Calculated properties

| formula | space group | system | theory | remark | result |
|---|---|---|---|---|---|
| Sr2Pt3Sn | R-3m | - | DFT-r2SCAN | - | Vzz at the Sr nucleus 0.81 ×10²¹ V/m²; quadrupole asymmetry parameter for strontium 0.00; abs(CQ) for Sr 6.01 MHz; highest Sr NQR frequency 1.00 MHz; Vzz at the Sn nucleus 3.06 ×10²¹ V/m²; quadrupole asymmetry parameter for tin 0.00 |
| Zr5Au4In | P4/mmm | - | DFT-r2SCAN | - | μ_0M_s 0.001 T; spin polarization P at the Fermi energy -4 % |
| LaAuZn3 intermetallic | I4mm, tetragonal | - | DFT-HSE06 | doubtful: it relaxed to a cell whose proportions differ from the given one's by over 8% | computed band gap 0.00 eV |
| Ga2Al2P3As | Fmm2, orthorhombic | - | DFT-PBEsol | - | average volume per atom 20.9 Å³/atom |
| V3Ru2 intermetallic | P4/mmm, tetragonal | biaxially strained by +2% in the (110) plane | SevenNet-0 (machine-learned potential) | - | total energy per atom referenced to zero strain 9.121 meV/atom; mean biaxial stress (tension positive) 5.059 GPa |
| La7Mo7O30 (lanthanum molybdenum oxide) | R-3, rhombohedral | temp. 600 K | r2SCAN+U | - | median mean free path of heat carriers 11 nm; median group velocity vg of the heat carriers 2.4 km/s; median phonon scattering time for heat-carrying modes 3.9 ps |
| MgGaSn2 intermetallic | P4/mmm, tetragonal | - | DFT-r2SCAN | - | lightness in the CIE L*a*b* color space 93; CIE a* 0.00; CIE b* 1; chroma in the CIE L*a*b* colour space 1 |
| Ba2NpCl8 (barium neptunium chloride) | C2/m, monoclinic | - | r2SCAN+rVV10 | - | VB effective density of states at 300 K 1.1e+21 per cm³; separation of the two highest valence bands in the VBM spin channel 0.00 eV; separation of the valence-band edges of the two spin channels 0.16 eV |
| Na3Tl3CoO8 (sodium thallium cobalt oxide) | R-3m, rhombohedral | - | DFT-r2SCAN | - | mean combined spin moment of each Co atom and the polarization it induces 1 Bohr magnetons |
| ScSi(010)/Si(001) interface | - | - | DFT-r2SCAN | an idealized interface; this method failed its lab check | ΦBn -0.04 eV; hole barrier height 0.82 eV |
| Ag5PdF8 (silver palladium fluoride) | I-4, tetragonal | - | DFT-r2SCAN | - | K/μ 7.37; speed of sound (longitudinal) 3.34 km/s; sound velocity vT (shear mode) 1.13 km/s; Debye-averaged speed of sound 1.29 km/s; θD 162 K; minimal lattice thermal conductivity (k_min) 0.55 W m-1 K-1 |
| CuAuZn2 intermetallic | I4/mmm, tetragonal | - | DFT-r2SCAN | - | real permittivity ε′ at 633 nm -11; imaginary dielectric function ε2(633 nm) 6.4 |
| Ba2AgPuO6 | C2/m | - | r2SCAN+U | - | formation energy -2.49 eV/atom |
| Zr2IrNi3Si4 | P-4m2 | - | SG4 | - | density of states within about 0.2 eV of the Fermi energy 0.403 states/eV per atom |
| Pd6SnGeSb | P-6, hexagonal | - | DFT-r2SCAN | - | calculated density 10.64 g/cc; E_hull (compound itself excluded from the hull) -8 meV/atom; E_coh 4.33 eV/atom; density of states at the Fermi energy 0.16 per eV per atom |
| dithallium tritelluride(001) surface | C2/c, monoclinic | Te-terminated, with Te and Tl beneath, from the bulk band edges | r2SCAN+rVV10 | - | conduction band minimum below the vacuum level 4.30 eV |